First-principles data

| Crystal | Symmetry | Method | Result |
|---|---|---|---|
| Tl2AgGaF6 | Fm-3m | r2SCAN shifted to the HSE06 gap | n∞ 1.75; ε∞ 3.06; refractive index at 589 nm 1.78; Abbe number 39; energy at which direct absorption first reaches 1 per micrometre 5.24 eV; calculated absorption onset relative to the band gap 0.67 eV |
| MnTaWO6 | P42nm | r2SCAN+U shifted to the HSE06 gap | n∞ 2.46; ε∞ 6.03; refractive index at 589 nm 2.90; long-wavelength birefringence 0.101; refractive-index anisotropy at 589 nm 0.507; energy at which direct absorption first reaches 1 per micrometre 1.78 eV |
| Na6Ni3MnSb2O12 | P2 | r2SCAN+U shifted to the HSE06 gap | n∞ 1.84; ε∞ 3.38; refractive index at 589 nm 1.87; long-wavelength birefringence 0.089; refractive-index anisotropy at 589 nm 0.101; Abbe number 33 |
| K3AsSe4 | Pnma | r2SCAN+rVV10 shifted to the HSE06 gap | n∞ 2.19; ε∞ 4.82; refractive index at 589 nm 2.44; long-wavelength birefringence 0.127; refractive-index anisotropy at 589 nm 0.259; energy at which direct absorption first reaches 1 per micrometre 2.43 eV |